Simulation summary

Formula; Symmetry; System; Theory; Remark; Result
ZrAs2O7; C2/c; holes; r2SCAN + spin-orbit coupling; -; "highest power factor normalised by the relaxation time at 300 K 7.1 ×10¹⁰ W/(m K² s); highest power factor normalised by the relaxation time at 600 K 10 ×10¹⁰ W/(m K² s); highest power factor normalised by the relaxation time at 900 K 12 ×10¹⁰ W/(m K² s)"
cubic TiC(100)/cubic Li3Sb(100); -; -; r2SCAN+rVV10; -; "shortest distance across the interface 2.05 Å; interface dipole barrier 1.83 eV"
MnGaIO6; P-31c; -; r2SCAN; -; magnitude of the spin contribution to the manganese magnetic moment in the presence of SOC 4.28 μ_B
Ti2Au6Zn; C2/m; -; r2SCAN; -; "average Bader volume of Ti 9.9 Å3; average Bader volume of Au 19.9 Å3; average Bader volume of Zn 11.7 Å3"
Ca3Pd2Si4; C2/m; -; r2SCAN; -; volume per atom 19.8 Å³ per atom
ZrZnGe; P4/nmm; -; r2SCAN; -; "imaginary part of the dielectric constant due to interband transitions at 3 eV 16; imaginary part of the dielectric constant due to interband transitions at 5 eV 14"
SiAs2S5; R-3m; -; r2SCAN+rVV10; -; E_f -0.24 eV/atom
melt-quenched amorphous Si4N2O5; -; carbon interstitial; HSE06; "this method missed its lab check in oxides; a learned potential made the glass; HSE06 spreads holes too much in silica; often inside a band"; "SD of vertical charge transition level from E_VBM across defect sites (q: +1 → +2) 0.90 eV; SD of vertical charge transition level from E_VBM across defect sites (q: -1 → -2) 0.88 eV"
Sr2Ag3Au (20-1) surface; Cm; Au-terminated, with SrAg beneath; r2SCAN; -; electron work function 3.25 eV
yttrium oxyorthogermanate; Pnma; temp. 600 K; r2SCAN; -; "phonon thermal conductivity 4.5 W/(m·K); phonon thermal conductivity of the isotopically pure crystal 4.5 W/(m·K); lattice thermal conductivity including grain-boundary scattering (100 nm grains) 3.2 W/(m·K); thermal diffusivity α (lattice only) 1.5 mm²/s; isochoric heat capacity per unit volume 2.94 MJ/(m³ K); heat-capacity-weighted anharmonic phonon linewidth as a percentage of frequency 4.6"
Cs2Hg(CO3)2; C2/m; -; r2SCAN shifted to the HSE06 gap; -; "refractive index at 589 nm at 29° to the c axis 1.61; refractive index n at 53° from [100] (λ = 589 nm) 1.71; index of refraction along b at a wavelength of 589 nm 1.81"
Tl3Sc3USe8; R-3m; -; r2SCAN+rVV10; -; volume per atom 27.8 Å³ per atom